Computed values

crystal, space group, method, result
Ba2RuH6, "Fm-3m, #225", DFT (r2SCAN), nearest neighbours (Ru–H) 1.73 Å; nearest neighbours (Ba–H) 2.85 Å
HAsO3, P21/c, r2SCAN+rVV10, nearest neighbours (H–O) 0.99 Å; nearest neighbours (As–O) 1.71 Å